DFT results

formula	symmetry	method	result
Ba$_3$Mg$_2$(CO$_3$)$_4$(C$_2$O$_4$)	C2	PBE0	volume of the unit cell 689.6 Å³; number of atoms in the cell 54
AuAlS$_2$	Pccm	vdW-DF3-opt1	volume of the unit cell 173.9 Å³; number of formula units Z 2
ReFe$_2$Si	Fm$\bar{3}$m	PET-OMat-S (machine-learned potential)	cell volume V 192.7 Å³; number of atoms in the cell 16; volume per atom 12.05 Å³
m-ZrO$_2$	-	SevenNet-l3i5+D3(BJ) (machine-learned potential)	cell volume 143.5 Å³; number of atoms in the cell 12
Hf2VS3Se3	P3m1	rVV10	unit-cell volume 203.1 Å³; number of atoms in the cell 9
VCrMoMn$_3$	I4/mmm	DFT (PBEsol)	unit cell volume 281.4 Å³; number of formula units Z 4
ScNiZnAl	F$\bar{4}$3m	DFT (PBEsol)	unit-cell volume (Z = 4) 230.7 Å³
TiWRuIr	P4mm	r2SCAN+SOC	conventional cell volume 60.17 Å³; number of atoms in the cell 4; volume per atom 15.04 Å³
Zn$_4$AlIn$_3$N$_4$O$_4$	P1	DFT (PBEsol)	conventional cell volume 207.7 Å³; number of formula units Z 1; volume per atom 12.98 Å³
LiPbF3	R-3	r2SCAN+rVV10	volume of the conventional unit cell (hexagonal axes, 30 atoms) 455.7 Å³
Sr$_2$SeF$_2$	I4/mmm	PET-MAD-S 1.6+D3(BJ) (machine-learned potential)	volume of the unit cell 204.5 Å³; number of atoms in the cell 10; volume per atom 20.45 Å³
Pd2Ni4AgAuSn4	Immm	HSE06 hybrid DFT	unit cell volume 427.2 Å³; number of atoms in the cell 24
Ba2CaOsO6	Fm-3m	r2SCAN meta-GGA	unit cell volume (40 atoms) 585.2 Å³
NiTi$_2$Mo$_7$S$_{18}$	Cm	r2SCAN meta-GGA	unit cell volume (56 atoms) 1034 Å³
Hf$_2$ZnN	P6$_3$/mmc	r2SCAN+SOC	unit cell volume (8 atoms) 124.0 Å³
Cs$_2$SO$_4$	Fddd	r2SCAN meta-GGA	conventional cell volume 1236 Å³; number of formula units Z 8
Sc2AlN	P63/mmc	r2SCAN+rVV10	volume of the unit cell (8 atoms) 128.8 Å³
Rb3Mn2PaO8	C2	r2SCAN+U	unit cell volume 493.4 Å³; number of formula units Z 2
Lu$_3$ScHfN$_4$	Cm	PET-OMat-S (machine-learned potential)	cell volume V (18 atoms) 255.2 Å³
LaYLu$_2$O$_6$	P4/mmm	MACE-MPA-0 (machine-learned potential)	unit cell volume (10 atoms) 148.9 Å³
Au$_2$AgGa$_2$	P$\bar{3}$m1	DFT-LDA	unit cell volume 88.92 Å³; number of formula units Z 1
FeTe$_2$	Pa$\bar{3}$	r2SCAN+rVV10	volume of the unit cell (12 atoms) 283.7 Å³
ZnHfN$_2$	Pna2$_1$	r2SCAN+rVV10	volume of the unit cell (16 atoms) 212.6 Å³; volume per atom 13.29 Å³
Gd$_5$Y$_3$O$_{12}$	I2$_1$2$_1$2$_1$	r2SCAN meta-GGA	unit cell volume (Z = 4) 1235 Å³
HfCrAlC	P6$_3$mc	DFT (PBE)	conventional cell volume (8 atoms) 110.8 Å³
K$_2$Np$_3$O$_8$(SeO$_3$)$_2$	P$\bar{1}$	r2SCAN+U	cell volume 357.6 Å³; number of formula units Z 1; volume per atom 17.03 Å³
Cd$_6$ZnS$_2$Se$_5$	R3m	Stillinger-Weber (force field)	volume of the unit cell (hexagonal axes) 1096 Å³; number of formula units Z 3
FePS$_3$	C2/m	r2SCAN+rVV10	cell volume V 387.2 Å³; number of formula units Z 4
Cu$_3$BiTe$_4$	I4/mmm	HSE06 hybrid DFT	volume of the conventional unit cell (Z = 2) 389.7 Å³; volume per atom 24.35 Å³
CuFeSb	P4/nmm	PET-OMat-S (machine-learned potential)	unit cell volume (6 atoms) 95.90 Å³
NaAl2BiO6	R3	DFT (PBEsol)	unit-cell volume (hexagonal axes, 30 atoms) 314.3 Å³; volume per atom 10.48 Å³
Cs$_2$NaGdF$_6$	Fm$\bar{3}$m	DFT (PBE)	volume of the conventional unit cell 796.4 Å³; number of formula units Z 4